GaCuTe2(10-11) surface (space group R3m, No. 160), Te termination above Ga by r²SCAN+rVV10 => work function φ 5.68 eV